Simulation summary

Crystal	Symmetry	Theory	Result
Cu1 Na4 O6 Te1	No. 15	r2SCAN+U	average atomic basin volume of sodium from Bader analysis 7.9 Å³; average atomic basin volume of copper from Bader analysis 11.3 Å³; average atomic basin volume of tellurium from Bader analysis 8.8 Å³; average atomic basin volume of oxygen from Bader analysis 14.9 Å³
Ag3 Ba1 Zn1	No. 194	DFT (r2SCAN)	average atomic basin volume of barium from Bader analysis 26.1 Å³; average atomic basin volume of silver from Bader analysis 25.3 Å³; average atomic basin volume of zinc from Bader analysis 16.4 Å³
TiW	I4/mmm	DFT (r2SCAN)	average atomic basin volume of titanium from Bader analysis 11.2 Å³; average atomic basin volume of tungsten from Bader analysis 21.1 Å³
Co2 Hf1 Zr1	No. 225	DFT (r2SCAN)	average atomic basin volume of hafnium from Bader analysis 14.5 Å³; average atomic basin volume of zirconium from Bader analysis 14.0 Å³; average atomic basin volume of cobalt from Bader analysis 18.2 Å³
Ba2 S5 Sb1 Tl1	No. 36	r2SCAN+rVV10	average atomic basin volume of thallium from Bader analysis 22.7 Å³; average atomic basin volume of barium from Bader analysis 26.0 Å³; average atomic basin volume of antimony from Bader analysis 21.0 Å³; average atomic basin volume of sulfur from Bader analysis 29.4 Å³
Sr9Cr5O18	Cmc21	r2SCAN+U	average atomic basin volume of strontium from Bader analysis 16.3 Å³; average atomic basin volume of chromium from Bader analysis 7.6 Å³; average atomic basin volume of oxygen from Bader analysis 14.1 Å³
Mo1 Se6 Te2 W3	No. 156	r2SCAN+rVV10	average atomic basin volume of tungsten from Bader analysis 15.0 Å³; average atomic basin volume of molybdenum from Bader analysis 14.1 Å³; average atomic basin volume of tellurium from Bader analysis 27.7 Å³; average atomic basin volume of selenium from Bader analysis 24.6 Å³
Nb2 O13 Se4	No. 7	DFT (r2SCAN)	average atomic basin volume of niobium from Bader analysis 9.2 Å³; average atomic basin volume of selenium from Bader analysis 14.5 Å³; average atomic basin volume of oxygen from Bader analysis 15.4 Å³
Ti4 Zn5	No. 139	DFT (r2SCAN)	average atomic basin volume of titanium from Bader analysis 13.3 Å³; average atomic basin volume of zinc from Bader analysis 17.0 Å³
Ir2 Rh1 Ti3	No. 123	DFT (r2SCAN)	average atomic basin volume of titanium from Bader analysis 9.1 Å³; average atomic basin volume of rhodium from Bader analysis 19.6 Å³; average atomic basin volume of iridium from Bader analysis 20.9 Å³
manganese thiogallate	No. 111	DFT (r2SCAN)	average atomic basin volume of manganese from Bader analysis 14.1 Å³; average atomic basin volume of gallium from Bader analysis 12.5 Å³; average atomic basin volume of sulfur from Bader analysis 28.1 Å³
Cu1 Hf1 Ir1 Mg1	No. 216	DFT (r2SCAN)	average atomic basin volume of magnesium from Bader analysis 5.2 Å³; average atomic basin volume of hafnium from Bader analysis 13.4 Å³; average atomic basin volume of iridium from Bader analysis 28.3 Å³; average atomic basin volume of copper from Bader analysis 17.0 Å³
Pt1 Sn1 Sr2	No. 11	DFT (r2SCAN)	average atomic basin volume of strontium from Bader analysis 22.3 Å³; average atomic basin volume of platinum from Bader analysis 39.7 Å³; average atomic basin volume of tin from Bader analysis 42.1 Å³
lanthanum aluminum oxide	No. 140	DFT (r2SCAN)	average atomic basin volume of lanthanum from Bader analysis 16.6 Å³; average atomic basin volume of aluminum from Bader analysis 3.1 Å³; average atomic basin volume of oxygen from Bader analysis 11.6 Å³
C12H12Cl4N2Pt	No. 2	r2SCAN+rVV10	average atomic basin volume of nitrogen from Bader analysis 13.0 Å³; average atomic basin volume of hydrogen from Bader analysis 5.2 Å³; average atomic basin volume of platinum from Bader analysis 20.7 Å³; average atomic basin volume of carbon from Bader analysis 10.0 Å³; average atomic basin volume of chlorine from Bader analysis 30.2 Å³
Cs2ThU3O12	R-3m	DFT (r2SCAN)	average atomic basin volume of cesium from Bader analysis 42.5 Å³; average atomic basin volume of thorium from Bader analysis 18.4 Å³; average atomic basin volume of uranium from Bader analysis 14.3 Å³; average atomic basin volume of oxygen from Bader analysis 17.6 Å³
C36H26Br2N2O8	No. 2	r2SCAN+rVV10	average atomic basin volume of carbon from Bader analysis 9.9 Å³; average atomic basin volume of hydrogen from Bader analysis 5.4 Å³; average atomic basin volume of oxygen from Bader analysis 17.4 Å³; average atomic basin volume of nitrogen from Bader analysis 13.8 Å³; average atomic basin volume of bromine from Bader analysis 32.7 Å³
Ca2 Pd1 Pt2	No. 71	DFT (r2SCAN)	average atomic basin volume of calcium from Bader analysis 13.5 Å³; average atomic basin volume of palladium from Bader analysis 24.0 Å³; average atomic basin volume of platinum from Bader analysis 26.6 Å³
CsPrCdSe3	Cmcm	r2SCAN+rVV10	average atomic basin volume of cesium from Bader analysis 38.6 Å³; average atomic basin volume of praseodymium from Bader analysis 20.6 Å³; average atomic basin volume of cadmium from Bader analysis 20.6 Å³; average atomic basin volume of selenium from Bader analysis 39.0 Å³
La3Pt2Ga4	C2/m	DFT (r2SCAN)	average atomic basin volume of lanthanum from Bader analysis 23.2 Å³; average atomic basin volume of platinum from Bader analysis 27.5 Å³; average atomic basin volume of gallium from Bader analysis 20.6 Å³
Cu7 Pd5	No. 12	DFT (r2SCAN)	average atomic basin volume of palladium from Bader analysis 15.4 Å³; average atomic basin volume of copper from Bader analysis 11.4 Å³
Ca2Ni4Ga3Si	P-4m2	DFT (r2SCAN)	average atomic basin volume of calcium from Bader analysis 13.0 Å³; average atomic basin volume of nickel from Bader analysis 16.5 Å³; average atomic basin volume of gallium from Bader analysis 17.0 Å³; average atomic basin volume of silicon from Bader analysis 17.2 Å³
Cu4 Pd15 Pt1	No. 123	DFT (r2SCAN)	average atomic basin volume of palladium from Bader analysis 15.0 Å³; average atomic basin volume of platinum from Bader analysis 16.7 Å³; average atomic basin volume of copper from Bader analysis 11.2 Å³
gittinsite (CaZrSi2O7)	-	DFT (r2SCAN)	average atomic basin volume of calcium from Bader analysis 12.1 Å³; average atomic basin volume of zirconium from Bader analysis 10.3 Å³; average atomic basin volume of silicon from Bader analysis 2.8 Å³; average atomic basin volume of oxygen from Bader analysis 15.5 Å³